C₁₂H₃₀N₄O₄ (No. 2) was studied in r²SCAN+rVV10, where its second-order elastic constant C11 equals 48.3 GPa, its second-order elastic constant C12 equals 18.2 GPa, its second-order elastic constant C13 equals 9.9 GPa, its second-order elastic constant C22 equals 37.0 GPa, its second-order elastic constant C23 equals 16.2 GPa and its second-order elastic constant C33 equals 20.4 GPa.
Within r²SCAN+rVV10, Nd₂Bi (No. 139) is found to have a second-order elastic constant C11 of 87.0 GPa, a second-order elastic constant C12 of 42.3 GPa, a second-order elastic constant C13 of 38.1 GPa, a second-order elastic constant C33 of 117 GPa, a second-order elastic constant C44 of 30.6 GPa and a second-order elastic constant C66 of 51.1 GPa.
SrAg₂Al₂ (No. 129) was studied in r2SCAN, where its second-order elastic constant C11 equals 102 GPa, its second-order elastic constant C12 equals 27.5 GPa, its second-order elastic constant C13 equals 57.9 GPa, its second-order elastic constant C33 equals 81.4 GPa, its second-order elastic constant C44 equals 30.2 GPa and its second-order elastic constant C66 equals 22.4 GPa.
Within r2SCAN, NaCa2ReN4 (Pmn21) is found to have a second-order elastic constant C44 of 38.3 GPa, a second-order elastic constant C55 of 48.5 GPa and a second-order elastic constant C66 of 21.2 GPa.
Within r2SCAN, V₂CoIrSi₂ (No. 6) is found to have a second-order elastic constant C11 of 351 GPa, a second-order elastic constant C12 of 148 GPa, a second-order elastic constant C13 of 137 GPa, a second-order elastic constant C22 of 341 GPa, a second-order elastic constant C23 of 135 GPa and a second-order elastic constant C33 of 368 GPa.
La₂Sc₄Si₃O₂ (No. 139) was studied in r2SCAN, where its second-order elastic constant C11 equals 185 GPa, its second-order elastic constant C12 equals 82.1 GPa, its second-order elastic constant C13 equals 36.7 GPa, its second-order elastic constant C33 equals 151 GPa, its second-order elastic constant C44 equals 50.6 GPa and its second-order elastic constant C66 equals 98.0 GPa.
Ba4Pt3Cu (Pmm2) was studied in r2SCAN, where its second-order elastic constant C44 equals 18.5 GPa, its second-order elastic constant C55 equals 16.0 GPa and its second-order elastic constant C66 equals 20.5 GPa.
Cs3Ba4(CO3)3F5 (P63mc) was studied in r2SCAN, where its second-order elastic constant C11 equals 65.8 GPa, its second-order elastic constant C12 equals 26.6 GPa, its second-order elastic constant C13 equals 29.1 GPa, its second-order elastic constant C33 equals 85.2 GPa and its second-order elastic constant C44 equals 19.2 GPa.
CrB4 (Pnnm) was studied in r2SCAN, where its second-order elastic constant C11 equals 591 GPa, its second-order elastic constant C12 equals 73.1 GPa, its second-order elastic constant C13 equals 108 GPa, its second-order elastic constant C22 equals 933 GPa, its second-order elastic constant C23 equals 96.4 GPa and its second-order elastic constant C33 equals 520 GPa.
Sr₃Cu₂P₄ (No. 12) was studied in r2SCAN, where its second-order elastic constant C46 equals 6.9 GPa.
Sr₂NbN₃ (No. 36) was studied in r2SCAN, where its second-order elastic constant C11 equals 138 GPa, its second-order elastic constant C12 equals 83.4 GPa, its second-order elastic constant C13 equals 62.4 GPa, its second-order elastic constant C22 equals 145 GPa, its second-order elastic constant C23 equals 73.4 GPa and its second-order elastic constant C33 equals 101 GPa.
ZrGeSeS₃ (No. 36) was studied in r²SCAN+rVV10, where its second-order elastic constant C11 equals 130 GPa, its second-order elastic constant C12 equals 16.5 GPa, its second-order elastic constant C13 equals 14.6 GPa, its second-order elastic constant C22 equals 33.8 GPa, its second-order elastic constant C23 equals 14.3 GPa and its second-order elastic constant C33 equals 74.4 GPa.